First-principles data

* monoclinic PdP2O7 (P21/c): DFT (r2SCAN) conventional cell volume (Z = 4) 482.4 Å³
* tetragonal MnIr3Si (P4/nmm): DFT (PBE) unit cell volume 143.3 Å³, number of atoms in the cell 10
* orthorhombic TiGe3O8 (Immm): MACE-MPA-0 (machine-learned potential) cell volume (24 atoms) 239.1 Å³
* orthorhombic Zn2BeTe3 (Imm2): hybrid DFT (HSE06) cell volume V (12 atoms) 319.3 Å³